Calculated properties

According to r2SCAN with spin–orbit coupling, hole-type charge carriers in NbCaF₇ (P2₁/m, monoclinic) has a peak τ-scaled power factor σS²/τ at 300 K of 8.8 ×10¹⁰ W/(m K² s), a peak τ-scaled power factor σS²/τ at 600 K of 15 ×10¹⁰ W/(m K² s) and a peak τ-scaled power factor σS²/τ at 900 K of 16 ×10¹⁰ W/(m K² s).

According to HSE06 with spin–orbit coupling, mobile electrons in C₈H₈O₄Zn (P-1, triclinic) has a peak τ-scaled power factor σS²/τ at 300 K of 4.4 ×10¹⁰ W/(m K² s), a peak τ-scaled power factor σS²/τ at 600 K of 8.0 ×10¹⁰ W/(m K² s) and a peak τ-scaled power factor σS²/τ at 900 K of 9.6 ×10¹⁰ W/(m K² s).

According to r2SCAN with spin–orbit coupling, mobile electrons in AgTeO₃ (P2₁/m, monoclinic) has a peak τ-scaled power factor σS²/τ at 300 K of 6.9 ×10¹⁰ W/(m K² s), a peak τ-scaled power factor σS²/τ at 600 K of 18 ×10¹⁰ W/(m K² s) and a peak τ-scaled power factor σS²/τ at 900 K of 28 ×10¹⁰ W/(m K² s).

At the HSE06 with spin–orbit coupling level, mobile electrons in ordered PtSe₀.₂₅S₀.₇₅ (P-4m2, tetragonal) shows a peak τ-scaled power factor σS²/τ at 300 K of 15 ×10¹⁰ W/(m K² s), a peak τ-scaled power factor σS²/τ at 600 K of 40 ×10¹⁰ W/(m K² s) and a peak τ-scaled power factor σS²/τ at 900 K of 67 ×10¹⁰ W/(m K² s).

At the HSE06 with spin–orbit coupling level, hole-type charge carriers in Al₂Cu₂Te₃S (C2, monoclinic) shows a peak τ-scaled power factor σS²/τ at 300 K of 9.0 ×10¹⁰ W/(m K² s), a peak τ-scaled power factor σS²/τ at 600 K of 30 ×10¹⁰ W/(m K² s) and a peak τ-scaled power factor σS²/τ at 900 K of 50 ×10¹⁰ W/(m K² s).

According to HSE06 with spin–orbit coupling, hole-type charge carriers in Bi₂MgBa₂ (Cmc2₁, orthorhombic) has a maximum PF/τ at 300 K with a Seebeck coefficient of at least 100 μV/K in magnitude of 4.6 ×10¹⁰ W/(m K² s).

According to HSE06 with spin–orbit coupling, hole-type charge carriers in SnCaBa₂S₄ (P2/m, monoclinic) has a peak τ-scaled power factor σS²/τ at 300 K of 20 ×10¹⁰ W/(m K² s), a peak τ-scaled power factor σS²/τ at 600 K of 42 ×10¹⁰ W/(m K² s) and a peak τ-scaled power factor σS²/τ at 900 K of 49 ×10¹⁰ W/(m K² s).

At the r2SCAN with spin–orbit coupling level, holes in spinel Y2MgS4 (Fd-3m) shows a maximum PF/τ at 300 K with a Seebeck coefficient of at least 100 μV/K in magnitude of 13 ×10¹⁰ W/(m K² s).

According to HSE06 with spin–orbit coupling, hole-type charge carriers in ZnNa₂Si₂O₆ (Fdd2, orthorhombic) (remark: The holes are so heavy that they may hop rather than move in bands, which the calculation assumes) has a peak τ-scaled power factor σS²/τ at 300 K of 9.1 ×10¹⁰ W/(m K² s), a peak τ-scaled power factor σS²/τ at 600 K of 9.6 ×10¹⁰ W/(m K² s) and a peak τ-scaled power factor σS²/τ at 900 K of 9.0 ×10¹⁰ W/(m K² s).

At the HSE06 with spin–orbit coupling level, mobile electrons in AlZnIrTi (F-43m, cubic) shows a peak τ-scaled power factor σS²/τ at 300 K of 17 ×10¹⁰ W/(m K² s), a peak τ-scaled power factor σS²/τ at 600 K of 51 ×10¹⁰ W/(m K² s) and a peak τ-scaled power factor σS²/τ at 900 K of 83 ×10¹⁰ W/(m K² s).

At the HSE06 with spin–orbit coupling level, mobile electrons in Ca₃SiO (Pnma, orthorhombic) shows a peak τ-scaled power factor σS²/τ at 600 K of 13 ×10¹⁰ W/(m K² s) and a peak τ-scaled power factor σS²/τ at 900 K of 22 ×10¹⁰ W/(m K² s).

According to HSE06 with spin–orbit coupling, hole-type charge carriers in spinel ZnY₂S₄ has a maximum PF/τ at 300 K with a Seebeck coefficient of at least 100 μV/K in magnitude of 9.9 ×10¹⁰ W/(m K² s).

At the r2SCAN+U with spin–orbit coupling level, mobile electrons in NiBaO₂ (Cmcm, orthorhombic) shows a peak τ-scaled power factor σS²/τ at 300 K of 30 ×10¹⁰ W/(m K² s), a peak τ-scaled power factor σS²/τ at 600 K of 48 ×10¹⁰ W/(m K² s) and a peak τ-scaled power factor σS²/τ at 900 K of 54 ×10¹⁰ W/(m K² s).

At the HSE06 with spin–orbit coupling level, hole-type charge carriers in zirconium(IV) sulfide (R-3m, rhombohedral) shows a peak τ-scaled power factor σS²/τ at 300 K of 14 ×10¹⁰ W/(m K² s), a peak τ-scaled power factor σS²/τ at 600 K of 34 ×10¹⁰ W/(m K² s) and a peak τ-scaled power factor σS²/τ at 900 K of 62 ×10¹⁰ W/(m K² s).

At the r2SCAN with spin–orbit coupling level, hole-type charge carriers in Bi₂GeSe₄ (R-3m, rhombohedral) (remark: The undoped crystal's own electrons and holes change the coefficient by 10 μV/K or more up to 10¹⁹ per cm³ at 600 K and up to 10²⁰ at 900 K, and the second set's often at heavier doping and lower temperature too. Those values hang on the gap, and on giving electrons and holes the same relaxation time. r2SCAN usually makes a gap too narrow. HSE06 gives these bands a gap of 0.33 eV) shows a peak τ-scaled power factor σS²/τ at 300 K of 30 ×10¹⁰ W/(m K² s), a peak τ-scaled power factor σS²/τ at 600 K of 71 ×10¹⁰ W/(m K² s) and a peak τ-scaled power factor σS²/τ at 900 K of 92 ×10¹⁰ W/(m K² s).

According to HSE06 with spin–orbit coupling, mobile electrons in strontium thiocyanate (C2/c, monoclinic) has a peak τ-scaled power factor σS²/τ at 300 K of 22 ×10¹⁰ W/(m K² s), a peak τ-scaled power factor σS²/τ at 600 K of 32 ×10¹⁰ W/(m K² s) and a peak τ-scaled power factor σS²/τ at 900 K of 40 ×10¹⁰ W/(m K² s).

According to HSE06 with spin–orbit coupling, mobile electrons in CdAg₂SiTe₃S (Cm, monoclinic) has a peak τ-scaled power factor σS²/τ at 300 K of 3.1 ×10¹⁰ W/(m K² s), a peak τ-scaled power factor σS²/τ at 600 K of 12 ×10¹⁰ W/(m K² s) and a peak τ-scaled power factor σS²/τ at 900 K of 25 ×10¹⁰ W/(m K² s).

According to r2SCAN with spin–orbit coupling, holes in Ba2CaO3 (P-3m1) has a peak τ-scaled power factor σS²/τ at 300 K of 25 ×10¹⁰ W/(m K² s), a peak τ-scaled power factor σS²/τ at 600 K of 41 ×10¹⁰ W/(m K² s) and a peak τ-scaled power factor σS²/τ at 900 K of 45 ×10¹⁰ W/(m K² s).

At the HSE06 with spin–orbit coupling level, mobile electrons in Cd(CH₄N₂S)₂(SCN)₂·2H₂O (P-1, triclinic) shows a peak τ-scaled power factor σS²/τ at 300 K of 14 ×10¹⁰ W/(m K² s), a peak τ-scaled power factor σS²/τ at 600 K of 19 ×10¹⁰ W/(m K² s) and a peak τ-scaled power factor σS²/τ at 900 K of 18 ×10¹⁰ W/(m K² s).

According to r2SCAN with spin–orbit coupling, mobile electrons in ordered BaSe₀.₇₅S₀.₂₅ (R-3m, rhombohedral) has a peak τ-scaled power factor σS²/τ at 300 K of 10 ×10¹⁰ W/(m K² s), a peak τ-scaled power factor σS²/τ at 600 K of 28 ×10¹⁰ W/(m K² s) and a peak τ-scaled power factor σS²/τ at 900 K of 46 ×10¹⁰ W/(m K² s).

At the r2SCAN with spin–orbit coupling level, mobile electrons in AuP (Imma, orthorhombic) (remark: The undoped crystal's own electrons and holes change the coefficient by 10 μV/K or more up to 10¹⁸ per cm³ at 900 K, and the second set's often at heavier doping and lower temperature too. Those values hang on the gap, and on giving electrons and holes the same relaxation time. r2SCAN usually makes a gap too narrow. HSE06 gives these bands a gap of 1.19 eV) shows a peak τ-scaled power factor σS²/τ at 300 K of 5.2 ×10¹⁰ W/(m K² s), a peak τ-scaled power factor σS²/τ at 600 K of 22 ×10¹⁰ W/(m K² s) and a peak τ-scaled power factor σS²/τ at 900 K of 50 ×10¹⁰ W/(m K² s).

At the r2SCAN with spin–orbit coupling level, mobile electrons in rock-salt rubidium iodide (Fm-3m, cubic) shows a maximum PF/τ at 900 K with a Seebeck coefficient of at least 100 μV/K in magnitude of 12 ×10¹⁰ W/(m K² s).

At the HSE06 with spin–orbit coupling level, mobile electrons in Ru₃Y₂Ge₅ (Ibam, orthorhombic) shows a peak τ-scaled power factor σS²/τ at 300 K of 5.1 ×10¹⁰ W/(m K² s), a peak τ-scaled power factor σS²/τ at 600 K of 3.2 ×10¹⁰ W/(m K² s) and a peak τ-scaled power factor σS²/τ at 900 K of 0.86 ×10¹⁰ W/(m K² s).

At the r2SCAN with spin–orbit coupling level, hole-type charge carriers in praseodymium oxybromide (P4/nmm, tetragonal) shows a peak τ-scaled power factor σS²/τ at 300 K of 15 ×10¹⁰ W/(m K² s), a peak τ-scaled power factor σS²/τ at 600 K of 32 ×10¹⁰ W/(m K² s) and a peak τ-scaled power factor σS²/τ at 900 K of 46 ×10¹⁰ W/(m K² s).

At the r2SCAN with spin–orbit coupling level, hole-type charge carriers in SnZn₂F₆ (P-31m, trigonal) shows a peak τ-scaled power factor σS²/τ at 300 K of 8.6 ×10¹⁰ W/(m K² s), a peak τ-scaled power factor σS²/τ at 600 K of 24 ×10¹⁰ W/(m K² s) and a peak τ-scaled power factor σS²/τ at 900 K of 39 ×10¹⁰ W/(m K² s).

At the r2SCAN with spin–orbit coupling level, mobile electrons in ScBi₃S₆ (P2₁/m, monoclinic) (remark: The undoped crystal's own electrons and holes change the coefficient by 10 μV/K or more up to 10¹⁹ per cm³ at 900 K, and the second set's often at heavier doping and lower temperature too. Those values hang on the gap, and on giving electrons and holes the same relaxation time. r2SCAN usually makes a gap too narrow. HSE06 gives these bands a gap of 1.07 eV) shows a peak τ-scaled power factor σS²/τ at 300 K of 4.8 ×10¹⁰ W/(m K² s), a peak τ-scaled power factor σS²/τ at 600 K of 9.5 ×10¹⁰ W/(m K² s) and a peak τ-scaled power factor σS²/τ at 900 K of 12 ×10¹⁰ W/(m K² s).

At the r2SCAN with spin–orbit coupling level, electrons in BaNb4O11 (P6322) shows a peak τ-scaled power factor σS²/τ at 300 K of 12 ×10¹⁰ W/(m K² s), a peak τ-scaled power factor σS²/τ at 600 K of 18 ×10¹⁰ W/(m K² s) and a peak τ-scaled power factor σS²/τ at 900 K of 21 ×10¹⁰ W/(m K² s).

According to HSE06 with spin–orbit coupling, hole-type charge carriers in ordered Ba₀.₂Ca₀.₈Se (C2/m, monoclinic) has a peak τ-scaled power factor σS²/τ at 300 K of 5.9 ×10¹⁰ W/(m K² s), a peak τ-scaled power factor σS²/τ at 600 K of 15 ×10¹⁰ W/(m K² s) and a peak τ-scaled power factor σS²/τ at 900 K of 25 ×10¹⁰ W/(m K² s).

At the HSE06 with spin–orbit coupling level, hole-type charge carriers in CsS₃ (P-1, triclinic) shows a peak τ-scaled power factor σS²/τ at 300 K of 5.9 ×10¹⁰ W/(m K² s) and a peak τ-scaled power factor σS²/τ at 600 K of 6.7 ×10¹⁰ W/(m K² s).

At the HSE06 with spin–orbit coupling level, holes in GeSiO4 (P3121) (remark: The holes are so heavy that they may hop rather than move in bands, which the calculation assumes) shows a peak τ-scaled power factor σS²/τ at 300 K of 12 ×10¹⁰ W/(m K² s) and a peak τ-scaled power factor σS²/τ at 900 K of 12 ×10¹⁰ W/(m K² s).

At the r2SCAN with spin–orbit coupling level, mobile electrons in ordered GeSe₀.₅S₀.₅ (P2₁/m, monoclinic) (remark: The undoped crystal's own electrons and holes change the coefficient by 10 μV/K or more up to 10¹⁸ per cm³ at 900 K, and the second set's often at heavier doping and lower temperature too. Those values hang on the gap, and on giving electrons and holes the same relaxation time. r2SCAN usually makes a gap too narrow. HSE06 gives these bands a gap of 1.52 eV) shows a peak τ-scaled power factor σS²/τ at 300 K of 30 ×10¹⁰ W/(m K² s), a peak τ-scaled power factor σS²/τ at 600 K of 65 ×10¹⁰ W/(m K² s) and a peak τ-scaled power factor σS²/τ at 900 K of 100 ×10¹⁰ W/(m K² s).

At the HSE06 with spin–orbit coupling level, mobile electrons in pyrite-type zinc diselenide (Pa-3, cubic) shows a peak τ-scaled power factor σS²/τ at 300 K of 21 ×10¹⁰ W/(m K² s), a peak τ-scaled power factor σS²/τ at 600 K of 50 ×10¹⁰ W/(m K² s) and a peak τ-scaled power factor σS²/τ at 900 K of 72 ×10¹⁰ W/(m K² s).